| crystal | space group | case | method | remark | result | experiment |
|---|---|---|---|---|---|---|
| InSb(110) [F-43m]/ScAlN2(100) [Pmc21] [wurtzite (11-20)] interface | - | - | r2SCAN+rVV10 with HSE06 band edges | - | valence band offset ΔEv (positive if lower in ScAlN2) 1.66 eV; conduction band offset ΔEc (positive if lower in ScAlN2) -2.47 eV | - |
| NH4NaSO4·2H2O | P212121 | - | r2SCAN and r2SCAN+rVV10 | signs depend on the cell's orientation | 41 component of the linear electro-optic tensor r 0.77 pm/V; 52 component of the linear electro-optic tensor r 0.33 pm/V; 63 component of the linear electro-optic tensor r -0.04 pm/V | - |
| Sr3Ga4O9 | P-1 | interstitial Ga | HSE06 | - | (+3/+1) level relative to the valence band maximum 2.57 eV; (+3/+1) level's depth below the conduction band minimum 2.12 eV | - |
| Zr5BN4 | I4/m | - | PBEsol | - | density of states within about 0.4 eV of the Fermi energy 0.281 states/eV per atom | - |
| CuBSeS | I212121 | at 300 K | r2SCAN | - | percentage ratio of third-order to harmonic forces under classical thermal sampling 16; four-phonon share of heat-carrying phonon scattering in per cent 7; Wigner coherence term as a percentage of total κL 2 | - |
| monoclinic Ga2CaO4 | - | - | r2SCAN | - | first-order pressure coefficient of the electronic gap 32.8 meV/GPa; calculated dE_g/d ln V -2.71 eV; calculated V(∂Eg^dir/∂V) -2.71 eV; B 82.5 GPa | - |
| ThAsS | P4/nmm | - | r2SCAN | - | wavelength at the reflectance minimum 520 nm; reflectance at the dip 27 % | - |
| GaAuAg4 | Amm2 | - | r2SCAN | - | Ag 4d PDOS per atom integrated over occupied states 9.8; normalized first moment of the occupied Ag 4d projected density of states about EF -4.95 eV; Au 5d PDOS per atom integrated over occupied states 9.8; normalized first moment of the occupied Au 5d projected density of states about EF -4.37 eV; Ga 4s PDOS per atom integrated over occupied states 1.4; normalized first moment of the occupied Ga 4s projected density of states about EF -6.33 eV | - |
| non-crystalline BSiBaOx (B:Si:Ba = 63:20:17) | - | - | r2SCAN+rVV10 | a learned potential made the glass | harmonic phonon specific heat at 500 K 0.786 J/g·K; harmonic phonon specific heat at 600 K 0.844 J/g·K | - |
| Pd8Mn2Si | Immm | - | r2SCAN | - | calculated E_gap 0.00 eV | - |
| As2Se3 | C2/m | - | r2SCAN+rVV10 | - | modulus of rigidity (G) 20 GPa; tensile modulus 49 GPa | As2Se3 (amorphous): shear modulus 8 GPa, Young's modulus 18.5 GPa |
| BaCF | C2/m | - | r2SCAN | - | E(VB) − E(VB−1) 0.71 eV | - |
| PuRh2Na3S6 | C2/m | - | r2SCAN | - | electron m* at 4° relative to [101] 1.1 mₑ; electron effective mass me* along the b direction 1.3 mₑ; electron m* at 11° relative to [10−1] 2.1 mₑ | - |
| GaMg2SbN4 | I-4 | - | r2SCAN | - | modulus of rigidity (G) 73 GPa; tensile modulus 187 GPa | - |
| AlAu5In | P4/mmm | - | PBEsol | - | electrical resistivity at 300 K 10.6 uOhm cm | - |
| Sc3SiTe2 | C2/m | - | r2SCAN | - | density 4.84 g/cm^3; formation energy ΔEcp relative to the most competing phases 3 meV/atom; cohesive energy of the solid 4.75 eV atom⁻¹; total density of states (TDOS) at EF 0.43 per eV per atom | - |
| KTlOsF6 | C2 | - | r2SCAN shifted to the HSE06 gap | - | zero-frequency electronic refractive index 1.57; high-frequency relative permittivity 2.46; refractive index at 589 nm 1.61; Δn (long-wavelength limit) 0.011; Δn at 589 nm 0.016; threshold energy for direct absorption of 1 per micrometer 2.32 eV | - |
| RuSrO3 | P21/m | at 300 kelvin | r2SCAN | - | median group velocity of heat-carrying phonons along the direction of highest thermal conductivity 2.6 km/s; median phonon scattering time for heat-carrying modes in the direction of best heat conduction 6.2 ps | - |
| PrNiSi | P4/nmm | - | PBEsol | - | net magnetization 0.79 μB/atom | - |
| Ga5Lu3O12 | Ia-3d | magnesium replacing lutetium | HSE06 | further charges may be stable | (0/-1) level relative to the valence band maximum 0.86 eV; (0/-1) level's depth below the conduction band minimum 4.34 eV | - |
| non-crystalline AlO (atomic ratio Al:O = 40:60) | - | antimony replacing aluminum | HSE06 | this method failed its lab check; a learned potential made the glass | σ of ε(+2/+1) − E_VBM over sites 0.37 eV; σ of ε(+1/0) − E_VBM over sites 0.54 eV; σ of ε(0/-1) − E_VBM over sites 0.30 eV; σ of ε(+2/0) − E_VBM over sites 0.40 eV | - |
| HfKS2F | P21/m | hafnium-site vacancy | r2SCAN with HSE06 band edges | - | zero-phonon energy for hole capture at a centre of charge -4 1.86 eV; lattice relaxation energy for hole capture by the -4 charge state 0.41 eV; average phonon energy ⟨ħω⟩ for hole trapping at a defect of charge -4 31 meV; lower bound on the HR factor for hole capture at charge -4 13.2; classical activation energy for non-radiative capture of a hole by the defect with charge -4 1.30 eV; luminescence peak if a centre of charge -4 captures a hole radiatively 1.46 eV | - |
| Ni2MgGe2 | I4/mmm | - | r2SCAN | - | net magnetization 0.00 μB/atom | - |
| Rb2GeTe3O12 | R-3m | - | r2SCAN | - | formation enthalpy -1.43 eV atom⁻¹ | - |